formula	symmetry	case	theory	remark	result	measured
F4 Zr1	P4₂/m, tetragonal	-	DFT-r2SCAN	-	electronic dielectric constant 2.71; ionic permittivity 8.27; refr. index 1.65; Δn 0.003; sub-gap reflectivity R 0.060; electronic polarizability α_e 5.25 Å³ per formula unit	F4 Zr1 (monoclinic, C2/c): refractive index 1.59 (at 589 nm, single value)
Ag1 I5 Rb6	C2/m, monoclinic	-	r2SCAN+rVV10	-	energy above the convex hull 52 meV per atom; E_coh 2.66 eV/atom; crystal density 3.60 g/cm^3; ΔH_f (incl. SOC) -1.361 eV/atom	-
Ga1 Nb4 Si1	P4/mcc, tetragonal	-	DFT-r2SCAN	-	average interband ε₂ between 800 and 2500 nm 37	-
Ga1 In2 Na1(110)	Pnma, orthorhombic	-	r2SCAN+rVV10	-	surface energy γ 0.6 J/m2	-
O2 Si1	I4̄2d, tetragonal	F substituting for O, in the growth that favours it most	r2SCAN with HSE06 band edges	further charges may be stable	defect formation energy ΔH_D,q (q = +1, E_F = E_V) -2.76 eV; defect formation energy ΔH_D,q (q = 0, E_F = E_V) 2.44 eV; defect formation energy ΔH_D,q (q = -1, E_F = E_V) 7.63 eV	-
Al2 La4 O1	I4/mmm, tetragonal	-	r2SCAN+rVV10	-	crystal density 5.20 g/cm^3; energy relative to the most stable decomposition products 144 meV per atom; E_coh 4.94 eV/atom; N(E_F) 0.65 per eV per atom	-
Lu1 Ru1	Pm3̄m, cubic	-	DFT-r2SCAN	-	mean Bader charge on lutetium atoms 1.43 e; mean Bader charge on ruthenium atoms -1.43 e	-
Au1 La8 Rh5	I4̄, tetragonal	-	DFT-r2SCAN	metallic, and in good metals electrons carry most of the heat	Pugh's ductility index (B/G) 3.81; longitudinal sound velocity v_L 3.14 km/s; transverse wave speed c_T 1.38 km/s; average speed of sound 1.56 km/s; Debye temperature (Θ_D) 156 K; κ_min 0.37 W/(m·K)	-
wurtzite-derived Zn₃WN₄	-	holes	r2SCAN + SOC	-	maximum power factor divided by relaxation time at 300 K with a Seebeck coefficient magnitude of at least 100 μV/K 5.6 ×10¹⁰ W/(m K² s)	-
monoclinic HfO₂	-	complex of Ca substituting for Hf and W substituting for Hf	DFT-HSE06	the host may rearrange around Ca_Hf–W_Hf(+3)	total magnetization for charge state q = +3 1 μB	-
Au5Zn	C2/m	-	DFT-r2SCAN	-	optical reflectivity R at 450 nm 44 %; optical reflectivity R at 550 nm 68 %; optical reflectivity R at 633 nm 88 %; optical reflectivity R at 650 nm 89 %	-
8H-SiC	P63mc	Co on Si's site, site 2b at 1/3 2/3 0.12, in the growth that favours it most	r2SCAN with HSE06 band edges	-	defect formation energy ΔH_D,q (q = +1, E_F = E_V) 2.42 eV; defect formation energy ΔH_D,q (q = 0, E_F = E_V) 3.77 eV; defect formation energy ΔH_D,q (q = -1, E_F = E_V) 5.56 eV; defect formation energy ΔH_D,q (q = -2, E_F = E_V) 7.83 eV	-
Al1 Cu4 Ga3 O8	C2/m, monoclinic	-	DFT-PBEsol	-	formation enthalpy -1.6 eV/atom	-
Mn1 O3 Sc1	P6₃cm, hexagonal	-	DFT-HSE06	-	theoretical min. direct gap 2.72 eV	-
TaPd	P4/mmm	-	SevenNet-l3i5 (machine-learned potential)	-	lowest q = 0 optical phonon frequency ν_opt (minus sign if imaginary) 106.4 1/cm	-
Cs1 F4 Sc1	Cmcm, orthorhombic	-	DFT-r2SCAN	-	energy above the convex hull 9 meV per atom; E_coh 5.26 eV/atom; crystal density 3.62 g/cm^3	-